[r2SCAN] rhombohedral Tm6C2O5 (#166): unit cell volume (hexagonal axes, Z = 3) = 539.0 Å³
[r²SCAN+U+rVV10] V2W3O14 (R-3m): volume of the conventional unit cell (hexagonal axes, 57 atoms) = 778.1 Å³
[PET-OMat-S (machine-learned potential)] Cu2CdTiS2Se2 (Fmm2): cell volume = 707.2 Å³, number of formula units Z = 4
[rVV10] tetragonal LaW2Si2C (#123): cell volume = 100.5 Å³, number of formula units Z = 1, volume per atom = 16.75 Å³
[MACE-MPA-0 (machine-learned potential)] orthorhombic Ta5Ru (#65): cell volume V (12 atoms) = 208.0 Å³, volume per atom = 17.33 Å³
[MACE-MPA-0 (machine-learned potential)] orthorhombic HfTiNbN3 (#65): unit-cell volume = 260.0 Å³, number of formula units Z = 4
[MACE-MPA-0 (machine-learned potential)] Ag6Al5InO12 (P-31m): unit-cell volume (Z = 1) = 290.0 Å³
[PBEsol] CaZnO2 (Pnma): conventional cell volume = 187.8 Å³, number of atoms in the cell = 16, volume per atom = 11.73 Å³